| compound | symmetry | system | experiment | theory | remark | result |
|---|---|---|---|---|---|---|
| TiVIr2 | P4/mmm, no. 123 | - | - | DFT (r2SCAN) | - | colour CIELAB (L*) 81; colour CIELAB (a*) -1; colour CIELAB (b*) -1; colour CIELAB (C*) 2 |
| Mg2SnGeP4 | I-4, no. 82 | - | - | DFT (r2SCAN) | - | vibrational free energy (50 K) 45 meV/atom; vibrational free energy (100 K) 42 meV/atom; vibrational free energy (200 K) 29 meV/atom; vibrational free energy (298 K) 6 meV/atom; vibrational free energy (600 K) -105 meV/atom; vibrational free energy (1000 K) -310 meV/atom |
| HfMoGa | I4mm, no. 107 | - | - | hybrid DFT (HSE06) | without LO-TO splitting | highest zone-center phonon frequency 205 cm⁻¹ |
| Ti3Ta7 | P2/m, no. 10 | - | - | DFT (PBEsol) | - | net magnetic moment 0.00 μB per atom |
| cubic Sc2O3 | Ia-3, no. 206 | Cr interstitial defect | - | hybrid DFT (HSE06) | further charges may be stable | transition level above valence band (+4/+3) 0.21 eV; transition level below conduction band (+4/+3) 5.51 eV; transition level above valence band (+3/+1) 3.50 eV; transition level below conduction band (+3/+1) 2.21 eV; transition level above valence band (+1/0) 5.05 eV; transition level below conduction band (+1/0) 0.67 eV |
| KRhSe2 | R3m, no. 160 | - | - | rev-vdW-DF2 | - | mean electron effective mass 0.33 electron masses |
| Ag2BiSbTe4 | I-4m2, no. 119 | - | - | r2SCAN+rVV10 | - | absorption of a small sphere in water (400 to 700 nm) 12 μm²/μm³; absorption of a small sphere in water (700 to 1350 nm) 2.7 μm²/μm³ |
| HfRhGe | P-62m | - | - | DFT (r2SCAN) | - | nearest neighbours (Rh–Ge) 2.52 Å; nearest neighbours (Hf–Ge) 2.77 Å |
| Li4Ni(PO4)2 | P2_1/c, no. 14 | - | - | r2SCAN+U | - | formation energy -2.44 eV per atom |
| ZrPt3Si2 | C2/m | - | - | DFT (r2SCAN) | - | states at the Fermi level 0.27 per eV per atom |
| BaSrYBiO6 | F-43m, no. 216 | - | - | DFT (r2SCAN) | - | mean Bader basin volume (Ba) 23.6 Å³; mean Bader basin volume (Sr) 18.8 Å³; mean Bader basin volume (Y) 11.6 Å³; mean Bader basin volume (Bi) 11.7 Å³; mean Bader basin volume (O) 15.1 Å³ |
| SbSI | Pnma, no. 62 | - | density 5.33 g/cm³ (308 K, X-ray); SbSI (phase not stated): formation enthalpy -25.4 kcal/mol (vapour pressure measurement) | r2SCAN+rVV10 | - | energy above hull 37 meV/atom; cohesive energy 2.78 eV/atom; density 4.75 g/cm³; formation energy with spin-orbit coupling -0.328 eV/atom |
| Ge7Si9 | Pm | interstitial H | - | r2SCAN with HSE06 band edges | - | zero phonon line (hole capture at charge 0) 0.70 eV; relaxation energy (hole capture at charge 0) 0.05 eV; emission peak if radiative (hole capture at charge 0) 0.66 eV; emission width at 300 K (hole capture at charge 0) 0.12 eV |
| Sr3PrMn2O8 | Amm2, no. 38 | - | - | DFT (r2SCAN) | 4f moments left out; the magnetic order is undecided | net magnetic moment 0.50 μB per atom |
| KNa2Sb | Fm-3m, no. 225 | - | band gap 1.0 eV | hybrid DFT (HSE06) | - | calculated band gap 1.41 eV |
| HfNi9Al2 | P4/mmm, no. 123 | - | - | DFT (r2SCAN) | - | log moment slope with log volume 1.20; hydrostatic bulk modulus 201 GPa |